Ag1 Be1 Li1 Si1 Te4 (I-4, #82) by r2SCAN -> high-frequency dielectric constant ε_∞ (r2SCAN) 7.64
ScAl3N4 (Cm), holes by r2SCAN with spin–orbit coupling -> thermoelectric power (TEP) at 900 K with doping of 1e+18 per cubic centimetre 868 μV K⁻¹, thermoelectric power (TEP) at 900 K with doping of 1e+19 per cubic centimetre 670 μV K⁻¹, thermoelectric power (TEP) at 900 K with doping of 1e+20 per cubic centimetre 472 μV K⁻¹, thermoelectric power (TEP) at 900 K with doping of 1e+21 per cubic centimetre 274 μV K⁻¹
As2 S2 Se1 (P2₁/c, #14), S self-interstitial by r2SCAN+rVV10 with HSE06 band edges -> (2+/+) charge transition level above the VBM 0.14 eV, (2+/+) charge transition level below the CBM 1.65 eV, (+/0) charge transition level above the VBM 0.22 eV, (+/0) charge transition level below the CBM 1.57 eV
potassium sodium scandium chloride K₃Na₃ScCl₈ (R-3m, #166) by r2SCAN+rVV10 -> basal-plane hole effective mass 23 mₑ
Cs2Ge2O3 (I213) by TASK -> computed energy difference ΔE_g between the smallest direct and fundamental band gaps in TASK 0.00 eV
NaPO3NH3 (P63), C on O's site by HSE06 -> (+/0) charge transition level above the VBM 2.29 eV, (+/0) charge transition level below the CBM 4.78 eV, (0/-) charge transition level above the VBM 5.57 eV, (0/-) charge transition level below the CBM 1.49 eV, (-/2-) charge transition level above the VBM 5.61 eV, (-/2-) charge transition level below the CBM 1.45 eV
ordered In₀.₂Ga₀.₆Al₀.₂P (R3m, #160), in the InGa₃AlAs₅ lattice by HSE06 -> lowest optical phonon frequency at Γ (imaginary shown as negative) 53.25 cm^-1
silver zinc aluminum selenide AgZn₂AlSe₄ (I-42m, #121), (110)-oriented surface by r2SCAN+rVV10 -> surface energy per unit area 0.55 J m⁻²
BaGa2Te4 (Cccm), at 300 K by r2SCAN+rVV10 -> phonon frequency below which 50% of the heat is carried for a grain size of 100 nm 37 cm^-1, phonon frequency below which 90% of the heat is carried for a grain size of 100 nm 98 cm^-1
TbPtAl intermetallic (Pnma, #62) by r2SCAN -> bandwidth of hyperbolic dispersion 0.00 eV, interband ε_2 averaged over 800–2500 nm 39
lanthanum oxide nitrate (Pmmn, #59) by r2SCAN (remark: has imaginary modes; without LO-TO splitting) -> top zone-centre optical mode 1518 cm^-1
Nb₅Se₄(110)/BaHCl(101) by r2SCAN+rVV10 with HSE06 band edges (remark: this method failed a lab check: a barrier's change between two metals on one substrate) -> barrier height Φ_Bn 1.35 eV, barrier height Φ_Bp 3.08 eV
Mg₂IrGa₆ intermetallic (P-3m1, #164) by r2SCAN -> nearest-neighbour Ir–Ga distance 2.59 Å, nearest-neighbour Mg–Ga distance 2.94 Å
Ag1 Cs2 Ge3 Sb1 (P2₁3, #198) by r2SCAN -> computed E_g 1.40 eV
Ni₈Al intermetallic (I4/mmm, #139) by r2SCAN -> density of states at the Fermi level 0.85 per eV per atom
Cu6InGe (Pmm2) by r2SCAN -> C44 45.6 GPa, C55 47.8 GPa, C66 55.2 GPa